{"compound": "vanadium molybdenum aluminum germanide (VMoAlGe₃)", "space_group": "C2", "method": "r²SCAN", "rigidity modulus [GPa]": 103, "modulus of elasticity in tension [GPa]": 251}
{"compound": "NaCu2NbS4", "space_group": "Ama2", "system": "holes", "method": "r2SCAN+SOC", "S (900 K, doping 1e+18 cm⁻³) [uV/K]": 787, "S (900 K, doping 1e+19 cm⁻³) [uV/K]": 589, "S (900 K, doping 1e+20 cm⁻³) [uV/K]": 391, "S (900 K, doping 1e+21 cm⁻³) [uV/K]": 192}
{"compound": "barium cadmium fluoride (Ba₂CdF₆)", "space_group": "Immm", "method": "r2SCAN shifted to the HSE06 gap", "refractive index na at 589 nm": 1.54, "nb(589 nm)": 1.55, "nc(589 nm)": 1.55}
{"compound": "zinc-blende Si₀.₅Ge₀.₅", "system": "As_{Si}–Fᵢ pair, long-range-ordered alloy", "method": "HSE06", "remark": "As_Si–F_i(+2) can rearrange into a lower defect; F_i(+1) can rearrange into a lower defect; F_i can rearrange into a lower defect", "binding energy of the complex (EF at the VBM, energy cost of separating the pair) [eV]": -0.32}
{"compound": "Cs2CdGeS4", "space_group": "Pca21", "method": "HSE06", "calculated electronic band gap [eV]": 3.2}
{"compound": "sodium thallium tantalum oxide (NaTlTa₂O₆)", "space_group": "Pnma", "method": "r2SCANh", "mean atomic volume [A^3/atom]": 15}
{"compound": "Ni₃Fe₂TiP₆O₂₄", "space_group": "R3", "method": "r2SCAN+U", "energy above the convex hull [meV/atom]": 110, "density [g cm⁻³]": 3.54}
{"compound": "Ta₆VPd intermetallic", "space_group": "I4/mmm", "method": "r²SCAN", "abs(m_spin) on V (SOC) [μ_B]": 0.84}